Q: What does r²SCAN give for lithium gallium hydride (LiGaH4) (#63) (remark: the crystal is unstable)?
A: The energy to give off H2 is -0.05 eV per molecule.